DFT results

Task: estimate the LDA result for ZrTi$_3$N$_2$S$_2$ (P3m1).
Answer: unit cell volume (8 atoms) 97.42 Å³

Task: estimate the r2SCAN result for La$_2$Zn$_{17}$ (R$\bar{3}$m).
Answer: unit cell volume (hexagonal axes, Z = 3) 928.0 Å³

Task: estimate the PBE result for Ti$_5$W$_3$ (Im$\bar{3}$m).
Answer: unit cell volume 259.6 Å³, number of formula units Z 2 and volume per atom 16.22 Å³

Task: estimate the PBEsol result for AgMnO$_2$ (P6$_3$/mmc) (remark: not the ground state; doubtful: the run may have ended in a false, metastable or unconverged electronic or spin state).
Answer: unit cell volume (Z = 2) 96.19 Å³

Task: estimate the PET-MAD-S 1.6 (machine-learned potential) result for Nb2Au3 (I4/mmm).
Answer: unit cell volume 175.0 Å³ and number of atoms in the cell 10

Q: What does r2SCAN give for V$_2$AlZn$_2$ (P1)?
A: The unit cell volume is 69.71 Å³ and the number of formula units Z is 1.

Task: estimate the r2SCAN+rVV10 result for Mn2TeO6 (P312).
Answer: unit cell volume (Z = 1) 98.46 Å³ and volume per atom 10.94 Å³

Q: What does r2SCAN give for TaBe$_2$ (P6/mmm)?
A: The unit cell volume is 34.05 Å³ and the number of formula units Z is 1.

Task: estimate the PBEsol result for Cu$_2$BrCl (P$\bar{4}$m2).
Answer: unit cell volume 80.54 Å³ and number of atoms in the cell 4

Task: estimate the r2SCAN+SOC result for SrMgSi$_4$ (P6/mmm).
Answer: unit cell volume 117.4 Å³ and number of atoms in the cell 6

Task: estimate the r2SCAN result for Cs$_4$Pb$_2$CoMnF$_{12}$ (C2).
Answer: unit cell volume (Z = 8) 3032 Å³ and volume per atom 18.95 Å³

Task: estimate the r2SCAN result for Ba4SSe3 (R-3m).
Answer: unit cell volume (hexagonal axes) 858.9 Å³ and number of formula units Z 3